DFT results

(C5H5NBr)(BF4) (C2/c, No. 15)
functional: perturbation theory (r²SCAN)
electronic permittivity, as AMSET was given it: 2.3

Pd2OF2 (I41/amd), electrons
functional: HSE06+SOC
highest power factor over relaxation time (300 K): 16 ×10¹⁰ W/(m K² s)
highest power factor over relaxation time (600 K): 32 ×10¹⁰ W/(m K² s)
highest power factor over relaxation time (900 K): 39 ×10¹⁰ W/(m K² s)

KTl2YF6 (P21/c, No. 14)
functional: r²SCAN
field gradient Vzz (Y): -2.27 ×10²¹ V/m²
field gradient's asymmetry (Y): 0.65

NbMoS4 (Amm2)
functional: TASK
calculated band gap: 0.00 eV